First-principles data

| Compound | Space group | Case | Method | Remark | γ<sub>surf</sub> [J m⁻²] |
|---|---|---|---|---|---|
| YCu<sub>8</sub> | R-3m, #166 | (10-11) facet | r2SCAN | - | 1.50 |
| MnAl<sub>2</sub>Te<sub>4</sub> | I-42m, #121 | (112) facet | r2SCAN+rVV10 | may be polar | 0.58 |
| Tl<sub>2</sub>Cu<sub>2</sub>Hf<sub>3</sub>Se<sub>8</sub> | C2/m, #12 | (20-1) facet | r2SCAN | - | 0.15 |
| B2 ZrZn | - | (110) facet, outermost layer ZrZn, subsurface ZrZn | r2SCAN | - | 1.86 |
| TaNb2B4 | Immm | (101) surface, ending in B over Nb | r2SCAN | - | 3.38 |
| rhombohedral lanthanum ferrite | - | (01-18) facet | r2SCAN+U | - | 1.33 |
| Ta<sub>2</sub>Nb<sub>2</sub>CN | P3m1, #156 | (11-20) facet, 9.3 Å film | HISS | doubtful: it includes the strain energy of another functional's geometry | 3.45 |
| Cr<sub>2</sub>Te<sub>3</sub> (chromium(III) telluride) | P-31c, #163 | (2-1-11) facet | r2SCAN | - | 0.57 |